- β-K₂Hg₃Ge₂S₈, mobile electrons: r2SCAN+SOC highest power factor over relaxation time (300 K) 2.9 ×10¹⁰ W/(m K² s), highest power factor over relaxation time (600 K) 7.6 ×10¹⁰ W/(m K² s), highest power factor over relaxation time (900 K) 13 ×10¹⁰ W/(m K² s)
- fluorite-type titanium hydride, uniaxial ε_[110] = +2%, ε_⊥ = 0: DFT (PBEsol) (remark: doubtful: the cells may differ in a second way, such as a distortion that only some of them made, so their differences needn't come from the stated change; without LO-TO splitting) highest zone-center phonon frequency 1308 cm-1